Simulation summary

Task: estimate the HSE result for the (110) surface of AgHg2GaS4 (space group I-42m) (ending in AgGaS2 over S, from the bulk band edges).
Answer: surface electron affinity 5.07 eV

Task: estimate the HSE result for cubic ZrBa6O8 (111) (space group No. 225) (terminated by a half-occupied layer of Ba, with O beneath, from the bulk band edges).
Answer: surface electron affinity -1.38 eV